compound & space group & system & method & remark & result & measured \\
\hline
BiAsSe$_3$ & R3m, rhombohedral & point defect V$_\text{As}$, defect formation energy minimized over growth conditions & r2SCAN+rVV10 with HSE06 band edges & further charges may be stable & formation energy for E$_F$ in the middle of the band gap 0.00 eV & - \\
B$_4$PN$_3$ & Imm2, orthorhombic & - & evGW@r2SCAN & - & calculated bandgap energy 3.02 eV & - \\
ScSb$_3$Te$_6$ & R-3m, rhombohedral & - & r2SCAN+rVV10 & - & thermal pressure coefficient along the a axis at 300 K 1.4 MPa/K; thermal pressure coefficient along the b axis at 300 K 1.4 MPa/K; thermal pressure coefficient along the c axis at 300 K 0.96 MPa/K & - \\
Mn$_2$CoAl$_3$ & P4/mmm, tetragonal & - & DFT-r2SCAN & - & unscreened Drude plasma frequency ħω_p 3.04 eV; minimum Drude plasma frequency over polarization directions 2.95 eV; lowest plasmon excitation energy 18.49 eV; solar absorptance at zero transmittance 44 %; light transmittance τ$_v$ of a 10 nm layer 29 %; bandwidth of hyperbolic dispersion 0.00 eV & - \\
Ta$_3$N$_5$ & Cmcm, orthorhombic & conduction-band electrons & HSE06+SOC & - & thermopower at 900 K for a doping level of 1e+18 cm⁻³ -638 μV K⁻¹; thermopower at 900 K for a doping level of 1e+19 cm⁻³ -440 μV K⁻¹; thermopower at 900 K for a doping level of 1e+20 cm⁻³ -250 μV K⁻¹; thermopower at 900 K for a doping level of 1e+21 cm⁻³ -107 μV K⁻¹ & - \\
ZnTe & F-43m & +1.5% shear strain between [110] and [001] & DFT-r2SCAN & - & E(ε) − E(0) 0.673 meV per atom; stress in shear 0.505 GPa & - \\
Y$_4$ScSe$_5$ & I4/m, tetragonal & - & DFT-r2SCAN & - & wavelength of the reflectance dip 400 nm; reflectance at the dip minimum 6 % & - \\
P63mc CdS(0001)A on R-3m RbTmS2(0001), fit 3 & - & - & r2SCAN+rVV10 with HSE06 band edges & 4f levels left out & valence band offset of CdS with respect to RbTmS$_2$ -0.768 eV; conduction band offset of CdS with respect to RbTmS$_2$ -1.76 eV & - \\
Ni$_5$Al$_3$ & Cmmm, orthorhombic & - & DFT-r2SCAN & - & distance between the nearest nickel and aluminum atoms 2.38 Å; d$_{NN}$(Ni–Ni) 2.47 Å & - \\
Ba$_3$Ir$_2$O$_9$ & R-3c, rhombohedral & - & DFT-r2SCAN & - & largest spin magnetic moment in an atom-centered sphere 0.95 μ_B; relative energy of the lowest-lying non-altermagnetic spin structure (lowest altermagnet taken as zero) -43 meV per magnetic atom & - \\
C$_{13}$H$_{20}$O$_5$ & P2$_1$, monoclinic & - & r2SCAN+rVV10 & - & calculated bandgap energy 5.10 eV & - \\
cubic BAs & F-43m & +3% uniaxial strain along [001], other dimensions held & DFT-PBEsol & - & calculated bandgap energy 0.89 eV & unstrained BAs (zincblende, F-43m): band gap 1.82 eV \\